According to r²SCAN+rVV10, hafnium indium carbide (R3m) has a formation energy per atom of -0.83 eV atom⁻¹.

At the r²SCAN+rVV10 level, RbBBr4 (Pmn2_1) shows a b-axis hole mass mh,b of 1.9 mₑ, a mh* along a of 3.6 mₑ and a hole effective mass along the c axis of 11 mₑ.

At the DFT (r2SCAN) level, AgAlSi3O8 (P-1) (at 300 K) shows an intragrain lattice thermal conductivity along b for a grain size of 100 nm of 1.5 W/m-K and an intragranular κ_lat along the c axis (grain size 100 nm) of 1.4 W/m-K.

According to r²SCAN + spin-orbit coupling, Co2FeGe (P4/mmm) has an orbital moment per Co atom (M ∥ c) of 0.047 μB and an orbital moment of Co for a-axis magnetisation of 0.044 μB.

According to DFT (r2SCAN), YSc5N6 (C2/m) has a vibrational free energy F_vib at T = 50 K of 67 meV atom⁻¹, a vibrational free energy F_vib at T = 100 K of 66 meV atom⁻¹, a vibrational free energy F_vib at T = 200 K of 60 meV atom⁻¹, a vibrational free energy F_vib at T = 298 K of 47 meV atom⁻¹, a vibrational free energy F_vib at T = 600 K of -31 meV atom⁻¹ and a vibrational free energy F_vib at T = 1000 K of -189 meV atom⁻¹.

At the DFT (r2SCAN) level, CrPd6Ag (P4/mmm) shows an incompressibility of 164 GPa.

At the r²SCAN+D4 level, the tellurium disulfide(100) surface (C2) shows a γ_surf of 0.13 J m-2.

According to SevenNet-0 (machine-learned potential), In4AlP3Sb2 (Imm2) (pressurized to 2 GPa) (remark: without LO-TO splitting) has a highest Γ-point phonon frequency of 361 cm-1.